MgHfRh2 (P4/mmm) was studied in DFT (r2SCAN), where its shear modulus equals 72.4 GPa, its elastic modulus equals 188 GPa, its lateral contraction ratio ν equals 0.30, its theoretical density equals 10.6 g cm⁻³, its bulk modulus B equals 152 GPa and its A^U equals 0.18. Within DFT (LDA), CsRbCdCa2O4 (Cm) is found to have an enthalpy of formation of -1.96 eV/atom. Within r2SCAN+SOC, W (Cccm) is found to have a near-Fermi-level density of states (DOS, window half-width ≈ 0.2 eV) of 0.804 states/eV per atom. SrCa3F8 (Pm-3m) (at 600 K) was studied in DFT (r2SCAN), where its frequency below which phonons contribute 50% of κL in 100 nm grains equals 93 cm⁻¹ and its frequency below which phonons contribute 90% of κL in 100 nm grains equals 263 cm⁻¹. ilmenite-type ZnSnO3 (R-3) was studied in DFT (r2SCAN), where its hole polaron coupling constant α equals 4.3 and its electron polaron coupling constant α equals 1.1. Within DFT (LDA), Cu2HgSiS3Se (Cm) is found to have a computed VBM–CBM gap of 0.45 eV. Within r2SCAN with spin–orbit coupling, ZrGeTe3Se (Cmc2_1) (remark: The undoped crystal's own electrons and holes change the coefficient by 10 μV/K or more up to 10¹⁸ per cm³ at 600 K and up to 10¹⁹ at 900 K, and the second set's often at heavier doping and lower temperature too. Those values hang on the gap, and on giving electrons and holes the same relaxation time. r2SCAN usually makes a gap too narrow. HSE06 gives these bands a gap of 0.84 eV) is found to have an intrinsic c-axis conductivity per unit relaxation time (σc/τ) at T = 300 K of 3.4e-05 ×10¹⁸ per Ω m s, an intrinsic c-axis conductivity per unit relaxation time (σc/τ) at T = 600 K of 0.020 ×10¹⁸ per Ω m s and an intrinsic c-axis conductivity per unit relaxation time (σc/τ) at T = 900 K of 0.19 ×10¹⁸ per Ω m s. Ba2CaPt4Sn3 (P-4m2) was studied in DFT (r2SCAN), where its wavelength of the reflectance dip equals 460 nm and its reflectance at the dip equals 33 %. Tl6AtBr5 (C2/m) was studied in r2SCAN+rVV10, where its astatine electric field gradient (Vzz) equals -4.18 ×10²¹ V/m² and its asymmetry parameter of the electric field gradient at At equals 0.47. Within G₀W₀@r2SCAN, Ca2TaMoO6 (P2_1/m) (start: r²SCAN) is found to have a G₀W₀(r²SCAN) bandgap of 1.97 eV, a smallest same-spin direct gap from G0W0 on top of r²SCAN of 2.10 eV, an energy separation between spin-up and spin-down conduction band edges from one-shot GW on r2SCAN of 0.00 eV and a valence band edge spin splitting (G0W0 on r2SCAN) of 0.00 eV. Within DFT (r2SCAN), BaPd3Pt2 (P6/mmm) is found to have a magnitude of the Pd quadrupole coupling constant of 51.7 MHz. Within r2SCAN+rVV10, CsLuFeSe3 (P2_1/m) is found to have a magnitude of the Lu quadrupole coupling constant of 299 MHz, a highest ν_NQR(Lu) of 63.5 MHz, an iron electric field gradient (Vzz) of -5.92 ×10²¹ V/m² and an asymmetry parameter of the electric field gradient at Fe of 0.68.